| Compound | Space group | Functional | Result |
|---|---|---|---|
| C12H15NO | P21, no. 4 | r2SCAN+rVV10 | band-gap shift per unit pressure -80.4 meV/GPa; calculated bandgap volume deformation potential αV 0.92 eV; calculated direct-gap volume deformation potential aV 0.88 eV; bulk modulus (K) 11.5 GPa |
| C10H12BrNO3S | P21, no. 4 | r2SCAN+rVV10 | band-gap shift per unit pressure -126 meV/GPa; calculated bandgap volume deformation potential αV 1.44 eV; calculated direct-gap volume deformation potential aV 1.29 eV; bulk modulus (K) 11.4 GPa |
| InGaMoO6 | P42nm, no. 102 | r2SCAN | band-gap shift per unit pressure 4.1 meV/GPa; calculated bandgap volume deformation potential αV -0.83 eV; calculated direct-gap volume deformation potential aV -0.83 eV; bulk modulus (K) 201 GPa |
| NiTi4(PO4)6 | R-3 | r2SCAN+U | band-gap shift per unit pressure 36.0 meV/GPa; calculated bandgap volume deformation potential αV -4.12 eV; calculated direct-gap volume deformation potential aV -4.12 eV; volume scaling exponent of the magnetic moment -0.07; bulk modulus (K) 114 GPa |
| C7H11NO4 | P21 | r2SCAN+rVV10 | band-gap shift per unit pressure -75.2 meV/GPa; calculated bandgap volume deformation potential αV 1.37 eV; calculated direct-gap volume deformation potential aV 1.37 eV; bulk modulus (K) 18.2 GPa |
| K2Hf(PO4)2 | P-3, no. 147 | r2SCAN | band-gap shift per unit pressure 94.7 meV/GPa; calculated bandgap volume deformation potential αV -4.02 eV; bulk modulus (K) 42.4 GPa |
| Ba2NbVO6 | I4/mmm, no. 139 | r2SCAN+U | band-gap shift per unit pressure -23.5 meV/GPa; calculated bandgap volume deformation potential αV 3.87 eV; calculated direct-gap volume deformation potential aV 3.26 eV; volume scaling exponent of the magnetic moment 0.45; bulk modulus (K) 165 GPa |
| C6H12CaMnO12 | C2/c, no. 15 | r2SCAN+U+rVV10 | band-gap shift per unit pressure -78.3 meV/GPa; calculated bandgap volume deformation potential αV 2.32 eV; calculated direct-gap volume deformation potential aV 2.26 eV; volume scaling exponent of the magnetic moment 0.00; bulk modulus (K) 29.6 GPa |
| W2Te3Se | P-6m2 | r2SCAN+rVV10 | band-gap shift per unit pressure 29.0 meV/GPa; calculated bandgap volume deformation potential αV -1.02 eV; calculated direct-gap volume deformation potential aV -1.02 eV; bulk modulus (K) 35.3 GPa |
| InGaMo2O8 | P-3m1, no. 164 | r2SCAN+U | band-gap shift per unit pressure -270 meV/GPa; calculated bandgap volume deformation potential αV 9.53 eV; calculated direct-gap volume deformation potential aV 8.89 eV; bulk modulus (K) 35.4 GPa |
| LaSi3N5 | P212121, no. 19 | r2SCAN | band-gap shift per unit pressure 16.6 meV/GPa; calculated bandgap volume deformation potential αV -2.89 eV; bulk modulus (K) 174 GPa |
| K2Mo2O5(C2O4)2·2H2O | P21/c, no. 14 | r2SCAN+U+rVV10 | band-gap shift per unit pressure 16.7 meV/GPa; calculated bandgap volume deformation potential αV -0.39 eV; calculated direct-gap volume deformation potential aV -0.46 eV; bulk modulus (K) 23.7 GPa |
| BiCrGeO6 | P42nm | r2SCAN+U | band-gap shift per unit pressure 20.6 meV/GPa; calculated bandgap volume deformation potential αV -4.14 eV; calculated direct-gap volume deformation potential aV -4.15 eV; volume scaling exponent of the magnetic moment 0.20; bulk modulus (K) 201 GPa |
| half-Heusler FeTiTe | - | r2SCAN | band-gap shift per unit pressure 2.6 meV/GPa; calculated bandgap volume deformation potential αV -0.41 eV; calculated direct-gap volume deformation potential aV -2.06 eV; bulk modulus (K) 157 GPa |
| LaBiCu2O2S2 | P4mm, no. 99 | r2SCAN | band-gap shift per unit pressure 62.0 meV/GPa; calculated bandgap volume deformation potential αV -5.37 eV; calculated direct-gap volume deformation potential aV -5.54 eV; bulk modulus (K) 86.6 GPa |
| SnP2Se3S3 | R3, no. 146 | r2SCAN+rVV10 | band-gap shift per unit pressure 33.1 meV/GPa; calculated bandgap volume deformation potential αV -0.66 eV; calculated direct-gap volume deformation potential aV 0.14 eV; bulk modulus (K) 20.0 GPa |
| KCrF3 (potassium trifluorochromate(II)) | C2/m, no. 12 | r2SCAN+U | band-gap shift per unit pressure -53.4 meV/GPa; calculated bandgap volume deformation potential αV 2.93 eV; calculated direct-gap volume deformation potential aV 2.88 eV; volume scaling exponent of the magnetic moment 0.04; bulk modulus (K) 54.7 GPa |
| Rb(H2SeO3)(HSeO3) | P212121, no. 19 | r2SCAN | band-gap shift per unit pressure -49.1 meV/GPa; calculated bandgap volume deformation potential αV 0.91 eV; calculated direct-gap volume deformation potential aV 0.83 eV; bulk modulus (K) 18.5 GPa |
| KBaRhH6 | F-43m, no. 216 | r2SCAN | band-gap shift per unit pressure 16.0 meV/GPa; calculated bandgap volume deformation potential αV -0.52 eV; calculated direct-gap volume deformation potential aV -0.83 eV; bulk modulus (K) 32.5 GPa |
| MnTi2O5 | C2/c, no. 15 | r2SCAN+U | band-gap shift per unit pressure -30.3 meV/GPa; calculated bandgap volume deformation potential αV 5.30 eV; calculated direct-gap volume deformation potential aV 4.91 eV; volume scaling exponent of the magnetic moment 0.09; bulk modulus (K) 175 GPa |
| NiVF6 | P-1 | r2SCAN+U | band-gap shift per unit pressure -9.0 meV/GPa; calculated bandgap volume deformation potential αV 0.25 eV; calculated direct-gap volume deformation potential aV 0.20 eV; volume scaling exponent of the magnetic moment 0.00; bulk modulus (K) 27.3 GPa |
| RbAcTa2O7 | P4/mmm, no. 123 | r2SCAN | band-gap shift per unit pressure 8.1 meV/GPa; calculated bandgap volume deformation potential αV -0.66 eV; bulk modulus (K) 81.9 GPa |
| Ba2PdZrO6 | Fm-3m, no. 225 | r2SCAN | band-gap shift per unit pressure 25.6 meV/GPa; calculated bandgap volume deformation potential αV -4.23 eV; calculated direct-gap volume deformation potential aV -4.23 eV; bulk modulus (K) 165 GPa |
| BiGaIr2S6 | P21/m, no. 11 | r2SCAN | band-gap shift per unit pressure 13.3 meV/GPa; calculated bandgap volume deformation potential αV -0.76 eV; bulk modulus (K) 57.2 GPa |